PdTl₂ (space group I4/mcm); r2SCAN+rVV10; magnetic moment: 0.00 μB/formula unit
SmCuCd (space group P6̄2m); DFT-r2SCAN (remark: 4f moments left out); magnetic moment: 0.00 μB/formula unit
CuPO2F2 (space group C2/m); r2SCAN+rVV10; magnetic moment: 0.00 μB/formula unit
C₁₂H₈CoCuN₈O₄ (space group C2/c); r2SCAN+rVV10; magnetic moment: 4.00 μB/formula unit
InP (space group P4₂/mnm); r2SCAN+rVV10; magnetic moment: 0.00 μB/formula unit
TaNbVO₆ (space group P3̄1c); r2SCAN+U; magnetic moment: 0.00 μB/formula unit
Ti₃Co (space group Cmcm); DFT-PBE; magnetic moment: 0.00 μB/formula unit
NaBiGe₂O₆ (space group R3); DFT-r2SCAN; magnetic moment: 0.00 μB/formula unit